melt-quenched amorphous Ge19Sn5Se76 by r2SCAN+rVV10 (remark: a learned potential made the glass; this method failed its lab check; its conductivities tend to be low) => thermal conductivity at 600 K from Allen-Feldman theory 0.136 W/(m K)
MgAgTe2 (#38) by r2SCAN+rVV10 => bulk resistivity times mean free path along the axis where the product is largest 68.6 ×10⁻¹⁶ Ω m²